Calculations on ordered InTe₀.₂₅Se₀.₇₅ (P3m1) with r2SCAN+rVV10 yield a cell volume V of 247.3 Å³, a number of atoms in the cell of 8 and a volume per atom of 30.91 Å³.

With r2SCAN, we obtain for Ga₂Sn₂Sr₃ (Immm) a cell volume V (Z = 2) of 433.4 Å³ and a volume per atom of 30.96 Å³.

Calculations on FeNbO₄ (I4₁md) with r2SCAN+U yield a cell volume V of 267.8 Å³ and a number of atoms in the cell of 24.

With r2SCAN+rVV10, we obtain for C₅H₈O₅N₂ (P-1) a cell volume V of 334.8 Å³ and a number of formula units Z of 2.

With SevenNet-0 (machine-learned potential), we obtain for AlInP₂ (R3m) a cell volume V (hexagonal axes) of 562.5 Å³ and a number of formula units Z of 6.

With PBE, we obtain for CsTiF5 (Fmm2) a cell volume V (28 atoms) of 1007 Å³.

Calculations on HInSnSr (P3m1) with PET-OMAD-S (machine-learned potential) yield a cell volume V of 94.88 Å³ and a number of formula units Z of 1.

Calculations on Hf₃Mg₄Ni₈Zr (I4/mmm) with PET-OMat-S (machine-learned potential) yield a cell volume V (32 atoms) of 483.7 Å³.

Calculations on Cu₂RbS₄V (Ama2) with r2SCAN0 yield a cell volume V of 740.2 Å³, a number of atoms in the cell of 32 and a volume per atom of 23.13 Å³.

Calculations on AlLa₂NSr (P4/mmm) with optB86b-vdW yield a cell volume V (Z = 1) of 132.9 Å³.

Calculations on HfSnO4 (P21/c) with r2SCAN yield a cell volume V (24 atoms) of 289.2 Å³.

With r2SCAN, we obtain for H₄IInNa₂O₄ (P4/nmm) a cell volume V (Z = 2) of 343.3 Å³ and a volume per atom of 14.30 Å³.

Calculations on Ta2NbRh9 (P-3m1) with BEEF-vdW yield a cell volume V of 179.0 Å³, a number of formula units Z of 1 and a volume per atom of 14.91 Å³.

With MACE-MPA-0 (machine-learned potential), we obtain for Au3Cu (I4/mmm) a cell volume V (8 atoms) of 134.0 Å³.

With PBE+SOC, we obtain for Ag a cell volume V (4 atoms) of 70.81 Å³ and a volume per atom of 17.70 Å³.

With r2SCANh, we obtain for Be₅Cu₄HfLi₆S₂₀Sn₄ (I-4) a cell volume V (80 atoms) of 1522 Å³.

With SevenNet-l3i5 (machine-learned potential), we obtain for CsNbO₆SrW (F-43m) a cell volume V of 564.4 Å³ and a number of atoms in the cell of 40.

Calculations on InGa2AlAs4 (Pmm2) with r2SCAN+D3(BJ) yield a cell volume V of 190.3 Å³ and a number of formula units Z of 1.

Calculations on AlAu₂InTi₂ (Amm2) with HSE06 yield a cell volume V (12 atoms) of 208.2 Å³ and a volume per atom of 17.35 Å³.

Calculations on CSi₇ (Amm2) with r2SCAN yield a cell volume V of 279.2 Å³ and a number of atoms in the cell of 16.

With r2SCAN, we obtain for HfSnGe2O8 (Cmmm) a cell volume V of 259.7 Å³, a number of formula units Z of 2 and a volume per atom of 10.82 Å³.

With r2SCANh, we obtain for RbCuO2 (Cmcm) a cell volume V (16 atoms) of 308.3 Å³.

With PET-OMat-S (machine-learned potential), we obtain for Cu₃S₃SeTa (R3m) a cell volume V (hexagonal axes, 24 atoms) of 518.8 Å³.

With PBE, we obtain for NbSi₄Ti (F222) a cell volume V (24 atoms) of 347.8 Å³.